Calculated properties

Calculations on Cr2Ta2C3 in C2/m, no. 12 with DFT (r2SCAN) yield a ΔE_hull of 0.0 meV atom⁻¹, a cohesive energy of the solid of 6.93 eV atom⁻¹, a D(EF) of 0.35 per eV per atom, a Sommerfeld constant without mass enhancement of 5.74 mJ/(mol K²), a density of 10.76 g/cc and a spin-orbit-corrected formation energy per atom of -0.394 eV atom⁻¹.
With r2SCAN+rVV10, we obtain for TbPuPBr2 in P3m1 (remark: 4f levels left out) a ΔE_hull of 0.0 meV atom⁻¹, a D(EF) of 0.33 per eV per atom, a Sommerfeld constant without mass enhancement of 3.90 mJ/(mol K²), a density of 7.14 g/cc and a non-4f contribution to the total magnetic moment of 5.61 μB per formula unit.
With DFT (r2SCAN), we obtain for GaInNi in F-43m, no. 216 a ΔE_hull of 102 meV atom⁻¹, a cohesive energy of the solid of 3.50 eV atom⁻¹, a D(EF) of 0.41 per eV per atom, a Sommerfeld constant without mass enhancement of 2.91 mJ/(mol K²) and a density of 7.81 g/cc.
With DFT (r2SCAN), we obtain for Ga4Au5 in I4/m, no. 87 a ΔE_hull of 115 meV atom⁻¹, a cohesive energy of the solid of 3.25 eV atom⁻¹, a D(EF) of 0.32 per eV per atom, a Sommerfeld constant without mass enhancement of 6.93 mJ/(mol K²), a density of 11.38 g/cc and a spin-orbit-corrected formation energy per atom of -0.097 eV atom⁻¹.
With DFT (r2SCAN), we obtain for rock-salt GeSe in Fm-3m a ΔE_hull of 100 meV atom⁻¹, a cohesive energy of the solid of 3.34 eV atom⁻¹, a D(EF) of 0.003 per eV per atom, a Sommerfeld constant without mass enhancement of 0.012 mJ/(mol K²) and a density of 5.67 g/cc. In experiments on GeSe (Pnma), the cohesive energy is 642 kJ/mol (heats of formation). In experiments on GeSe (orthorhombic, Pnma), the density is 5.52 g/cm³.
With r2SCAN+rVV10, we obtain for GaSr2GeTe5 in Cmc2_1, no. 36 a ΔE_hull of 61 meV atom⁻¹, a cohesive energy of the solid of 3.59 eV atom⁻¹, a D(EF) of 0.34 per eV per atom, a Sommerfeld constant without mass enhancement of 7.20 mJ/(mol K²), a density of 5.58 g/cc and a spin-orbit-corrected formation energy per atom of -0.972 eV atom⁻¹.
Calculations on Mo2SrH8 in Cm, no. 8 with DFT (r2SCAN) yield a ΔE_hull of 55 meV atom⁻¹, a cohesive energy of the solid of 3.01 eV atom⁻¹, a D(EF) of 0.16 per eV per atom, a Sommerfeld constant without mass enhancement of 4.2 mJ/(mol K²) and a density of 4.55 g/cc.
Calculations on Sn7Ni2La3 in Cmmm, no. 65 with DFT (r2SCAN) yield a ΔE_hull of 0.0 meV atom⁻¹, a cohesive energy of the solid of 4.32 eV atom⁻¹, a D(EF) of 0.34 per eV per atom, a Sommerfeld constant without mass enhancement of 9.6 mJ/(mol K²), a density of 7.62 g/cc and a spin-orbit-corrected formation energy per atom of -0.664 eV atom⁻¹.
With DFT (r2SCAN), we obtain for Sc2AlB2 in Cmmm a ΔE_hull of 42 meV atom⁻¹, a cohesive energy of the solid of 5.50 eV atom⁻¹, a D(EF) of 0.26 per eV per atom, a Sommerfeld constant without mass enhancement of 3.10 mJ/(mol K²) and a density of 3.41 g/cc.
With DFT (r2SCAN), we obtain for Mo5Ta3 in Immm, no. 71 a ΔE_hull of 4 meV atom⁻¹, a cohesive energy of the solid of 6.69 eV atom⁻¹, a D(EF) of 0.45 per eV per atom, a Sommerfeld constant without mass enhancement of 8.56 mJ/(mol K²), a density of 12.95 g/cc and a spin-orbit-corrected formation energy per atom of -0.194 eV atom⁻¹.
Calculations on MgWB4 in Immm with DFT (r2SCAN) yield a ΔE_hull of 14 meV atom⁻¹, a cohesive energy of the solid of 6.03 eV atom⁻¹, a D(EF) of 0.19 per eV per atom, a Sommerfeld constant without mass enhancement of 2.70 mJ/(mol K²), a density of 7.93 g/cc and a spin-orbit-corrected formation energy per atom of -0.283 eV atom⁻¹.
Calculations on Cu13Ge2 in P-1 with DFT (r2SCAN) yield a ΔE_hull of 23 meV atom⁻¹, a cohesive energy of the solid of 3.87 eV atom⁻¹, a D(EF) of 0.26 per eV per atom, a Sommerfeld constant without mass enhancement of 9.2 mJ/(mol K²) and a density of 8.99 g/cc.
With DFT (r2SCAN), we obtain for ZrSc14Y in P4/mmm, no. 123 a ΔE_hull of 78 meV atom⁻¹, a cohesive energy of the solid of 4.06 eV atom⁻¹, a D(EF) of 1.02 per eV per atom, a Sommerfeld constant without mass enhancement of 38.4 mJ/(mol K²) and a density of 3.31 g/cc.
With DFT (r2SCAN), we obtain for Ni4ZrSc5 in P4/mmm, no. 123 a ΔE_hull of 38 meV atom⁻¹, a cohesive energy of the solid of 4.80 eV atom⁻¹, a D(EF) of 0.73 per eV per atom, a Sommerfeld constant without mass enhancement of 17.3 mJ/(mol K²) and a density of 5.32 g/cc.
With DFT (r2SCAN), we obtain for LaSr8 in I4/mmm, no. 139 a ΔE_hull of 52 meV atom⁻¹, a cohesive energy of the solid of 1.98 eV atom⁻¹, a D(EF) of 0.92 per eV per atom, a Sommerfeld constant without mass enhancement of 19.44 mJ/(mol K²) and a density of 2.85 g/cc.
With DFT (r2SCAN), we obtain for Zn3NiBa in Cmcm, no. 63 a ΔE_hull of 70 meV atom⁻¹, a cohesive energy of the solid of 2.39 eV atom⁻¹, a D(EF) of 0.39 per eV per atom, a Sommerfeld constant without mass enhancement of 4.60 mJ/(mol K²) and a density of 6.66 g/cc.
Calculations on MoW in Imma, no. 74 with DFT (r2SCAN) yield a ΔE_hull of 0.0 meV atom⁻¹, a cohesive energy of the solid of 6.80 eV atom⁻¹, a D(EF) of 0.45 per eV per atom, a Sommerfeld constant without mass enhancement of 2.10 mJ/(mol K²), a density of 14.73 g/cc and a spin-orbit-corrected formation energy per atom of 0.005 eV atom⁻¹.
Calculations on NbPN3 in Amm2, no. 38 with DFT (r2SCAN) yield a ΔE_hull of 61 meV atom⁻¹, a cohesive energy of the solid of 5.57 eV atom⁻¹, a D(EF) of 0.14 per eV per atom, a Sommerfeld constant without mass enhancement of 1.70 mJ/(mol K²) and a density of 3.99 g/cc.
Calculations on BaFeSn3 in I4mm with DFT (r2SCAN) yield a ΔE_hull of 161 meV atom⁻¹, a cohesive energy of the solid of 3.55 eV atom⁻¹, a D(EF) of 0.32 per eV per atom, a Sommerfeld constant without mass enhancement of 3.80 mJ/(mol K²), a density of 6.75 g/cc and a spin-orbit-corrected formation energy per atom of -0.257 eV atom⁻¹.
With DFT (r2SCAN), we obtain for Ti4Co4Si7 in I4/mmm a ΔE_hull of 0.0 meV atom⁻¹, a cohesive energy of the solid of 5.39 eV atom⁻¹, a D(EF) of 0.42 per eV per atom, a Sommerfeld constant without mass enhancement of 14.8 mJ/(mol K²) and a density of 5.50 g/cc.
With r2SCAN+rVV10, we obtain for Bi4Rh2Ba3 in C2/m, no. 12 a ΔE_hull of 54 meV atom⁻¹, a cohesive energy of the solid of 3.91 eV atom⁻¹, a D(EF) of 0.45 per eV per atom, a Sommerfeld constant without mass enhancement of 9.54 mJ/(mol K²), a density of 8.56 g/cc and a spin-orbit-corrected formation energy per atom of -0.723 eV atom⁻¹.
Calculations on ScRhCuAl in F-43m with DFT (r2SCAN) yield a ΔE_hull of 83 meV atom⁻¹, a cohesive energy of the solid of 4.95 eV atom⁻¹, a D(EF) of 0.52 per eV per atom, a Sommerfeld constant without mass enhancement of 4.92 mJ/(mol K²) and a density of 6.66 g/cc.
Calculations on Cr5W4V in P4/mmm, no. 123 with DFT (r2SCAN) yield a ΔE_hull of 147 meV atom⁻¹, a cohesive energy of the solid of 5.29 eV atom⁻¹, a D(EF) of 0.34 per eV per atom, a Sommerfeld constant without mass enhancement of 8.0 mJ/(mol K²), a density of 12.88 g/cc and a spin-orbit-corrected formation energy per atom of 0.112 eV atom⁻¹.
With DFT (r2SCAN), we obtain for Sc3CoAu2 in P4/mmm a ΔE_hull of 10 meV atom⁻¹, a cohesive energy of the solid of 4.62 eV atom⁻¹, a D(EF) of 0.56 per eV per atom, a Sommerfeld constant without mass enhancement of 7.98 mJ/(mol K²), a density of 8.95 g/cc and a spin-orbit-corrected formation energy per atom of -0.703 eV atom⁻¹.
Calculations on Ir4MgLa2Ge3 in P-4m2, no. 115 with DFT (r2SCAN) yield a ΔE_hull of 0.0 meV atom⁻¹, a cohesive energy of the solid of 5.79 eV atom⁻¹, a D(EF) of 0.64 per eV per atom, a Sommerfeld constant without mass enhancement of 15.1 mJ/(mol K²), a density of 11.31 g/cc and a spin-orbit-corrected formation energy per atom of -0.807 eV atom⁻¹.
Calculations on Zn6IrNi2 in P-3m1, no. 164 with DFT (r2SCAN) yield a ΔE_hull of 93 meV atom⁻¹, a cohesive energy of the solid of 2.97 eV atom⁻¹, a D(EF) of 0.45 per eV per atom, a Sommerfeld constant without mass enhancement of 9.45 mJ/(mol K²), a density of 10.09 g/cc and a spin-orbit-corrected formation energy per atom of -0.155 eV atom⁻¹.
Calculations on Ba5In2Bi5 in C2/m with r2SCAN+rVV10 yield a ΔE_hull of 90 meV atom⁻¹, a cohesive energy of the solid of 3.31 eV atom⁻¹, a D(EF) of 0.31 per eV per atom, a Sommerfeld constant without mass enhancement of 8.9 mJ/(mol K²), a density of 6.95 g/cc and a spin-orbit-corrected formation energy per atom of -0.882 eV atom⁻¹.
Calculations on Al4Pt3RhCa2 in P-4m2, no. 115 with DFT (r2SCAN) yield a ΔE_hull of 20 meV atom⁻¹, a cohesive energy of the solid of 5.18 eV atom⁻¹, a D(EF) of 0.36 per eV per atom, a Sommerfeld constant without mass enhancement of 8.5 mJ/(mol K²), a density of 7.90 g/cc and a spin-orbit-corrected formation energy per atom of -1.063 eV atom⁻¹.
Calculations on AlNi5 in C2/m, no. 12 with DFT (r2SCAN) yield a ΔE_hull of 36 meV atom⁻¹, a cohesive energy of the solid of 4.72 eV atom⁻¹, a D(EF) of 0.84 per eV per atom, a Sommerfeld constant without mass enhancement of 11.88 mJ/(mol K²) and a density of 8.19 g/cc.
Calculations on HfFe4Pt in F-43m with DFT (r2SCAN) yield a ΔE_hull of 107 meV atom⁻¹, a cohesive energy of the solid of 5.42 eV atom⁻¹, a D(EF) of 0.93 per eV per atom, a Sommerfeld constant without mass enhancement of 13.08 mJ/(mol K²), a density of 12.13 g/cc and a spin-orbit-corrected formation energy per atom of -0.300 eV atom⁻¹.
Calculations on Ti6AuZn5 in Cmmm with DFT (r2SCAN) yield a ΔE_hull of 18 meV atom⁻¹, a cohesive energy of the solid of 3.54 eV atom⁻¹, a D(EF) of 0.49 per eV per atom, a Sommerfeld constant without mass enhancement of 13.9 mJ/(mol K²), a density of 7.19 g/cc and a spin-orbit-corrected formation energy per atom of -0.309 eV atom⁻¹.
Calculations on AlHo2 in Pnma, no. 62 with DFT (r2SCAN) yield a ΔE_hull of 0.0 meV atom⁻¹, a D(EF) of 0.73 per eV per atom, a Sommerfeld constant without mass enhancement of 5.13 mJ/(mol K²) and a density of 7.69 g/cc.